r2SCAN meta-GGA predicts that InTa on top of a-Al₂O₃ (remark: a learned potential made the glass) has a work function of the separated electrode of 4.172 eV and an unrelaxed interfacial separation energy per unit area of 0.541 J m-2. r2SCAN+U predicts that vanadium(III) oxyfluoride (Pnma, No. 62) has a formation energy from the elements of -2.81 eV atom⁻¹. r2SCAN with HSE06 band edges predicts that Si on N's site in pyrite-type GeN2 (Pa-3) has a (3+/2+) defect level above the top of the valence band of 0.08 eV, a (3+/2+) defect level below the bottom of the conduction band of 3.78 eV, a (2+/+) defect level above the top of the valence band of 0.32 eV, a (2+/+) defect level below the bottom of the conduction band of 3.54 eV, a (+/0) defect level above the top of the valence band of 0.79 eV and a (+/0) defect level below the bottom of the conduction band of 3.07 eV. r2SCAN with HSE06 band edges gives a nitrogen vacancy defect in germanium(IV) nitride (P31c, No. 159) (site 6c at 0.0 0.68 0.04) (remark: further charges may be stable) a ZPL energy for electron capture by the +1 charge state of 1.94 eV, a Franck-Condon shift dFC for capture of an electron by a center of charge +1 of 0.70 eV, a ⟨ħω⟩ (e⁻ capture, initial q = +1) of 65 meV, a S (Huang–Rhys, lower bound) for e⁻ capture at q = +1 of 10.7, a configuration-coordinate crossing-point barrier for electron capture by the +1 charge state of 0.55 eV and an Eem (radiative e⁻ capture, initial charge +1) of 1.25 eV.